Task: estimate the PBEsol+DMFT result for Co8NiAg (P3m1, #156).
Answer: Sommerfeld coefficient γ 147.1 mJ/(mol K²)

Task: estimate the PBEsol+DMFT result for Zr4CoRh (P4/mmm) (1 + 1 superlattice).
Answer: Sommerfeld coefficient γ 19.158 mJ/(mol K²)

Task: estimate the PBEsol+DMFT result for a (100)-oriented film of Ru4Ir4Co (thickness ≈ 8 Å, indices referred to the ordered cell).
Answer: Sommerfeld coefficient γ 40.266 mJ/(mol K²)

Task: estimate the PBEsol+DMFT result for BaNiGa2 (R-3m, #166).
Answer: Sommerfeld coefficient γ 6.972 mJ/(mol K²)

Q: What does PBEsol+DMFT give for CuAsSe4 (C2/m, #12) (+3.6% shear deformation between [100] and [010])?
A: The Sommerfeld coefficient γ is 7.374 mJ/(mol K²).

Q: What does PBEsol+DMFT give for Mn4ZnGaC2 (P-6m2, #187)?
A: The Sommerfeld coefficient γ is 122.56 mJ/(mol K²).

Q: What does PBEsol+DMFT give for Ti2Sn (P-62m)?
A: The Sommerfeld coefficient γ is 11.802 mJ/(mol K²).

Q: What does PBEsol+DMFT give for WV2S2Se4 (Cm, #8) (in the WMo2S2Se4 lattice)?
A: The Sommerfeld coefficient γ is 13.401 mJ/(mol K²).

Q: What does PBEsol+DMFT give for V2TiReS8 (Amm2, #38)?
A: The Sommerfeld coefficient γ is 7.00 mJ/(mol K²).

Q: What does PBEsol+DMFT give for a WMo2Si6(001) slab (Fmmm, #69) (6.8-Å-thick slab)?
A: The Sommerfeld coefficient γ is 14.121 mJ/(mol K²).

Task: estimate the PBEsol+DMFT result for LaFe2Ga (P63/mmc, #194).
Answer: Sommerfeld coefficient γ 123.28 mJ/(mol K²)

Task: estimate the PBEsol+DMFT result for ZrRuRh2 (P4/mmm, #123).
Answer: Sommerfeld coefficient γ 12.316 mJ/(mol K²)

Task: estimate the PBEsol+DMFT result for TaPd (P4/nmm).
Answer: Sommerfeld coefficient γ 2.248 mJ/(mol K²)

Q: What does PBEsol+DMFT give for NbZrS3Te (P3m1)?
A: The Sommerfeld coefficient γ is 10.380 mJ/(mol K²).

Task: estimate the PBEsol+DMFT result for RhLi7 (Fm-3m) (+3.38% shear strain between [001] and [110]).
Answer: Sommerfeld coefficient γ 7.552 mJ/(mol K²)

Task: estimate the PBEsol+DMFT result for Ti4NbCo (P4/mmm, #123).
Answer: Sommerfeld coefficient γ 20.736 mJ/(mol K²)